DFT results

Calculations on ZrO2 in P42/nmc (+0.75% shear strain between [001] and [110]) with PBEsol yield an average electron effective mass of 0.76 mₑ.